First-principles data

crystal & space group & theory & result \\
\hline
Cs3DyLa2Te6 & C2/m & r2SCAN+rVV10 shifted to the HSE06 gap & static refractive index n(0) 2.43; ε$_{∞}$ 5.88; index of refraction at 589 nm 2.70; long-wavelength Δn 0.114; Δn at 589 nm 0.204; energy at which direct absorption first reaches 1 per micrometre 2.70 eV \\
Gd$_{2}$Cu(SeO$_{3}$)$_{4}$ & #14 & r2SCAN shifted to the HSE06 gap & static refractive index n(0) 1.86; ε$_{∞}$ 3.48; index of refraction at 589 nm 1.90; long-wavelength Δn 0.067; Δn at 589 nm 0.073; Abbe's number 38 \\
ZnInAlS$_{4}$ & #82 & r2SCAN shifted to the HSE06 gap & static refractive index n(0) 2.25; ε$_{∞}$ 5.07; index of refraction at 589 nm 2.35; long-wavelength Δn 0.004; Δn at 589 nm 0.002; Abbe's number 17 \\
Na$_{2}$BaTa$_{2}$O$_{7}$ & #139 & r2SCAN shifted to the HSE06 gap & static refractive index n(0) 1.96; ε$_{∞}$ 3.86; index of refraction at 589 nm 2.01; long-wavelength Δn 0.041; Δn at 589 nm 0.041; Abbe's number 31 \\